Computed values

TiZn7 (space group No. 166) by DFT (r2SCAN) -> lightness (L*) 81, CIE a* 1, CIELAB b* -3, colour coordinate C* (CIELAB) 3